Simulation summary

r2SCAN+U predicts that rhombohedral BiFe₂O₆Y (R3) has a specific heat at constant volume at 298 K of 0.400 J/(g K). r²SCAN predicts that orthorhombic Na₂O₇Si₂Zn₂ (Ama2) has a specific heat at constant volume at 298 K of 0.672 J/(g K). r²SCAN gives α-GaO₄P (P3₁21) a specific heat at constant volume at 298 K of 0.579 J/(g K). r²SCAN gives NaYSiS4 (P21) a specific heat at constant volume at 298 K of 0.573 J/(g K).